I41/amd YSi2(001) on Pm-3m SrTiO3(100) | r2SCAN+rVV10 (remark: this method failed a lab check: work of separation) | work of separation: 1.61 J/m^2
BaNi [R-3m] | r2SCAN+rVV10 | average atomic basin volume of barium from Bader analysis: 42.7 Å^3 | average atomic basin volume of nickel from Bader analysis: 20.4 Å^3
GaC3H7S2 [P-1] | HSE06 hybrid DFT | calculated E_g: 4.57 eV
SmCuPb [P63mc], mobile holes (h⁺) | HSE06 hybrid DFT | thermoelectric power (TEP) at room temperature with doping of 1e+18 per cubic centimetre: -13 μV K⁻¹ | thermoelectric power (TEP) at room temperature with doping of 1e+19 per cubic centimetre: -13 μV K⁻¹ | thermoelectric power (TEP) at room temperature with doping of 1e+20 per cubic centimetre: -12 μV K⁻¹ | thermoelectric power (TEP) at room temperature with doping of 1e+21 per cubic centimetre: 1 μV K⁻¹
SrPbBr3Cl [Pmm2] | HSE06 hybrid DFT | calculated E_g: 3.63 eV
K3V(O2)4 [I-42m] | r2SCAN meta-GGA | pressure derivative of the band gap: 3.1 meV/GPa | calculated band-gap deformation potential dE_g/d ln V: -0.12 eV | calculated derivative of the smallest direct gap with respect to ln V: -0.44 eV | bulk modulus (K): 39.1 GPa
TiNb2Mo [Immm] | r2SCAN meta-GGA | calculated E_g: 0.00 eV
In6TeO12 [R-3], T = 600 K | r2SCAN meta-GGA | cubic anharmonicity of the forces at classical thermal amplitudes as a percentage of the harmonic term: 20 | Γ_4ph as a percentage of Γ_total for heat-carrying phonons: 24 | tunnelling contribution as a percentage of thermal conductivity: 28
ordered Cd0.2Zn0.8S0.4Se0.6 [Imm2], under biaxial strain of -2% in the (100) plane | HSE06 hybrid DFT | cell volume per atom: 22.4 Å³ per atom
gamma-P3N5 [Imm2], at 300 K | r2SCAN meta-GGA | lattice component of thermal conductivity (κ_l): 88 W/m·K | isotopically pure κ_ph: 88 W/m·K | lattice thermal conductivity κ_L for 100 nm grains: 42 W/m·K | lattice heat diffusivity: 39 mm²/s | constant-volume heat capacity: 2.25 MJ/(m³ K) | heat-capacity-weighted anharmonic linewidth (% of frequency): 0.46
ZnGeAsP [Cc], mobile holes (h⁺) | r2SCAN + spin-orbit coupling | thermoelectric power (TEP) at 600 K with doping of 1e+18 per cubic centimetre: 564 μV K⁻¹ | thermoelectric power (TEP) at 600 K with doping of 1e+19 per cubic centimetre: 371 μV K⁻¹ | thermoelectric power (TEP) at 600 K with doping of 1e+20 per cubic centimetre: 202 μV K⁻¹ | thermoelectric power (TEP) at 600 K with doping of 1e+21 per cubic centimetre: 78 μV K⁻¹
P63mc CdBr2(0001) [4H polytype] covered by Pm-3m LaPb3(111) | r2SCAN+rVV10 with HSE06 band edges (remark: this method failed a lab check: a barrier's change between two metals on one substrate) | electron barrier height: 0.03 eV | hole barrier height: 3.86 eV
ScHfN2 [R-3m] | HSE06 hybrid DFT | lowest ω_opt(Γ) (< 0 if imaginary): 188.4 cm-1
CuZn(110)/Mo-terminated MoC(0001) stack | r2SCAN+rVV10 | work of separation: 3.77 J/m^2 | work of adhesion (capped at twice the metal surface energy): 3.23 J/m^2 | θ_c: 0 degrees | film–substrate separation: 2.20 Å
ordered Sr3Al0.5In0.5O [Fm-3m] | SevenNet-l3i5 (machine-learned potential) | polycrystalline shear wave velocity: 2.288 km s⁻¹ | Debye temperature from elastic constants: 248.0 K
Cu2HgGeTe2Se2 [C2], Ge vacancy, in the growth that favours it most | r2SCAN+rVV10 with HSE06 band edges (remark: further charges may be stable) | formation energy E_f of the defect with charge +2 for a Fermi level at the top of the valence band: 1.97 eV | formation energy E_f of the defect with charge 0 for a Fermi level at the top of the valence band: 1.99 eV | formation energy E_f of the defect with charge -1 for a Fermi level at the top of the valence band: 2.99 eV | formation energy E_f of the defect with charge -2 for a Fermi level at the top of the valence band: 3.26 eV | formation energy E_f of the defect with charge -3 for a Fermi level at the top of the valence band: 3.83 eV | formation energy E_f of the defect with charge -4 for a Fermi level at the top of the valence band: 4.42 eV